Computed values

r²SCAN+rVV10 gives K$_3$Y$_3$TiSe$_8$ (R-3m) an electron effective mass of 2.30 m₀. r²SCAN+rVV10 predicts that YSbSe$_3$ (R-3) has an electron effective mass of 0.61 m₀. hybrid DFT (HSE06) gives LuGa$_4$AlP$_6$ (P3m1) an electron effective mass of 0.86 m₀. r²SCAN+U gives ScCrO$_3$ (scandium chromite) (P2$_1$3) an electron effective mass of 7.20 m₀. DFT (LDA) gives SrCaBi$_4$O$_8$ (Cm) an electron effective mass of 0.46 m₀. DFT (r2SCAN) predicts that TaO$_2$ (tantalum(IV) oxide) (I4$_1$/a) has an electron effective mass of 1.41 m₀. DFT (PBEsol) gives NaLiPdF$_6$ (P312) (remark: doubtful) an electron effective mass of 4.56 m₀. DFT (r2SCAN) predicts that Sc$_2$O$_2$S (scandium oxysulphide) (P-3m1) has an electron effective mass of 0.83 m₀. DFT (r2SCAN) predicts that NaEuPO$_4$ (Cmcm) has an electron effective mass of 0.47 m₀. HSE12 predicts that K$_2$TeBr$_3$Cl$_3$ (Cm) (remark: doubtful) has an electron effective mass of 0.75 m₀. DFT (r2SCAN) predicts that cubic perovskite CsHgF3 (Pm-3m) has an electron effective mass of 0.36 m₀. r²SCAN+rVV10 predicts that Tb$_4$OsBr$_4$ (C2/c) has an electron effective mass of 2.60 m₀. WC predicts that CsKNa$_2$Zn$_4$P$_4$ (I4mm) has an electron effective mass of 0.11 m₀. r²SCAN+rVV10 gives Ag$_2$HfBr$_6$ (P-31m) (remark: doubtful) an electron effective mass of 0.92 m₀. r²SCAN+rVV10 gives C6H12O6 (P-1) an electron effective mass of 1.50 m₀. r²SCAN+U predicts that K2Ni2TeO6 (C2/m) has an electron effective mass of 0.52 m₀. DFT (r2SCAN) gives CuScSe$_2$ (P3m1) an electron effective mass of 0.76 m₀. r²SCAN+U predicts that NiAsO4 (I41md) has an electron effective mass of 2.60 m₀. EV93 predicts that HfZrSn2O8 (Immm) has an electron effective mass of 0.40 m₀. vdW-DF-cx predicts that ScAuO2 (R-3m) has an electron effective mass of 0.62 m₀. DFT (LDA) predicts that MgAl$_2$Te$_4$ (P-42m) has an electron effective mass of 0.25 m₀. r²SCAN+rVV10 gives RbTlRuBr$_6$ (P312) an electron effective mass of 2.70 m₀. DFT (r2SCAN) gives NaVWO6 (Cm) an electron effective mass of 9.50 m₀. WC predicts that K2Sc2TeSeS2 (Cm) (remark: doubtful) has an electron effective mass of 0.67 m₀.